{"compound": "Na14Cd2O9", "space_group": "P-3", "method": "DFT-r2SCAN", "elastic constant (C11) [GPa]": 97.4, "elastic constant (C12) [GPa]": 33.8, "elastic constant (C13) [GPa]": 38.3, "elastic constant (C33) [GPa]": 87.4, "elastic constant (C44) [GPa]": 30.9, "elastic constant (C14) [GPa]": -0.2}